Calculated properties

Task: estimate the DFT (PBE) result for SZO (SrZrO₃) in Imma, orthorhombic.
Answer: volume of the conventional unit cell (20 atoms) 282.5 Å³

Q: What does rev-vdW-DF2 give for hafnium pentatelluride (HfTe₅) in Cmcm, orthorhombic?
A: The unit cell volume (Z = 4) is 799.7 Å³.

Q: What does MACE-MPA-0 (machine-learned potential) give for dizirconium silicide (Zr₂Si) in I4/mcm, tetragonal?
A: The cell volume V is 232.1 Å³ and the number of atoms in the cell is 12.

Q: What does DFT (PBEsol) give for Nb₄Ga₃ in P6/mmm, hexagonal?
A: The volume of the unit cell (7 atoms) is 112.5 Å³.

Q: What does r2SCAN meta-GGA give for Ba₅AuSb₃ in P6₃/mcm, hexagonal?
A: The unit cell volume is 711.5 Å³ and the number of formula units Z is 2.

Q: What does MACE-MPA-0 (machine-learned potential) give for BaAsO₃ in Fm-3m, cubic?
A: The volume of the conventional unit cell (40 atoms) is 549.4 Å³ and the volume per atom is 13.73 Å³.

Task: estimate the r²SCAN+rVV10 result for BaZnS₂ in Pnma, orthorhombic.
Answer: cell volume 390.9 Å³ and number of formula units Z 4

Task: estimate the DFT-LDA result for Bi2Te3-type In2Te3 in R-3m.
Answer: unit cell volume (hexagonal axes, 15 atoms) 437.2 Å³

Q: What does SevenNet-0 (machine-learned potential) give for rutile iridium oxide?
A: The unit cell volume (6 atoms) is 65.98 Å³ and the volume per atom is 11.00 Å³.

Task: estimate the DFT (PBEsol) result for aluminum (Al) in Fm-3m, cubic.
Answer: unit cell volume 64.96 Å³ and number of atoms in the cell 4

Q: What does r2SCAN meta-GGA give for La₃AlCO₄ in P4/nmm, tetragonal?
A: The cell volume is 614.2 Å³, the number of formula units Z is 4 and the volume per atom is 17.06 Å³.

Task: estimate the MACE-MPA-0 (machine-learned potential) result for ZnWO4 in P2/c.
Answer: conventional cell volume 139.2 Å³ and number of atoms in the cell 12